Within HSE06, cobalt interstitial migration in bulk 2H-molybdenum(IV) sulfide (singly positive, unpaired electrons: 2) is found to have a migration barrier within the (0 0 1) plane of 0.44 eV.